DFT results

| compound | space group | theory | volume of the unit cell [Å³] | number of atoms in the cell |
|---|---|---|---|---|
| 4H-silver | P6_3/mmc | DFT (r2SCAN) | 69.26 | 4 |